Computed values

Pd2 Rh1 Ta1 [P4/mmm, No. 123] by r2SCAN → 5d orbital population per Ta atom (occupied states) 3.7, tantalum 5d band centre (filled states only, Fermi level at zero) -4.01 eV, 4d orbital population per Rh atom (occupied states) 8.3, rhodium 4d band centre (filled states only, Fermi level at zero) -3.33 eV, 4d orbital population per Pd atom (occupied states) 9.2, palladium 4d band centre (filled states only, Fermi level at zero) -4.15 eV
BaLaIrO6 [P312] by r2SCAN → 5d orbital population per Ir atom (occupied states) 5.8, iridium 5d band centre (filled states only, Fermi level at zero) -5.70 eV, 2p orbital population per O atom (occupied states) 4.8, oxygen 2p band centre (filled states only, Fermi level at zero) -2.67 eV
Ag2 La1 Si1 Sn1 [I4mm, No. 107] by r2SCAN → 5s orbital population per Sn atom (occupied states) 1.4, tin 5s band centre (filled states only, Fermi level at zero) -7.85 eV, 5p orbital population per Sn atom (occupied states) 3.1, tin 5p band centre (filled states only, Fermi level at zero) -2.79 eV, 3p orbital population per Si atom (occupied states) 3.1, silicon 3p band centre (filled states only, Fermi level at zero) -3.11 eV
As3 W2 [C2/m, No. 12] by r2SCAN → 5d orbital population per W atom (occupied states) 5.1, tungsten 5d band centre (filled states only, Fermi level at zero) -3.03 eV, 4s orbital population per As atom (occupied states) 1.6, arsenic 4s band centre (filled states only, Fermi level at zero) -11.58 eV, 4p orbital population per As atom (occupied states) 3.4, arsenic 4p band centre (filled states only, Fermi level at zero) -3.98 eV
N1 Nb6 Zn6 [Fd-3m, No. 227] by r2SCAN → 4d orbital population per Nb atom (occupied states) 4.4, niobium 4d band centre (filled states only, Fermi level at zero) -2.17 eV, 3d orbital population per Zn atom (occupied states) 9.9, zinc 3d band centre (filled states only, Fermi level at zero) -7.64 eV, 2p orbital population per N atom (occupied states) 4.0, nitrogen 2p band centre (filled states only, Fermi level at zero) -5.79 eV
Ni1 Pd2 Ta1 [I4/mmm, No. 139] by r2SCAN → 5d orbital population per Ta atom (occupied states) 3.8, tantalum 5d band centre (filled states only, Fermi level at zero) -3.20 eV, 3d orbital population per Ni atom (occupied states) 8.9, nickel 3d band centre (filled states only, Fermi level at zero) -1.71 eV, 4d orbital population per Pd atom (occupied states) 9.2, palladium 4d band centre (filled states only, Fermi level at zero) -3.88 eV
RbCO2F [P21/m] by r2SCAN → 4p orbital population per Rb atom (occupied states) 6.0, centroid of the occupied Rb 4p PDOS (E_VBM = 0) -8.07 eV, 2p orbital population per C atom (occupied states) 1.5, centroid of the occupied C 2p PDOS (E_VBM = 0) -5.47 eV, 2p orbital population per O atom (occupied states) 4.7, centroid of the occupied O 2p PDOS (E_VBM = 0) -2.49 eV
Ir1 Mg3 Y1 [P21/m, No. 11] by r2SCAN → 4d orbital population per Y atom (occupied states) 2.4, yttrium 4d band centre (filled states only, Fermi level at zero) -2.19 eV, 5d orbital population per Ir atom (occupied states) 8.5, iridium 5d band centre (filled states only, Fermi level at zero) -2.43 eV